r²SCAN predicts that Y2Ni2Sb in P4/mbm, tetragonal has an electrons per atom (filled shells, Sb 5p) of 3.8 and a band centre from the Fermi level (filled shells, Sb 5p) of -3.42 eV. r²SCAN gives HfMnPt2 in P4/mmm, tetragonal an electrons per atom (filled shells, Hf 5d) of 3.0, a band centre from the Fermi level (filled shells, Hf 5d) of -3.82 eV, an electrons per atom (filled shells, Mn 3d) of 5.6, a band centre from the Fermi level (filled shells, Mn 3d) of -3.12 eV, an electrons per atom (filled shells, Pt 5d) of 8.9 and a band centre from the Fermi level (filled shells, Pt 5d) of -4.32 eV.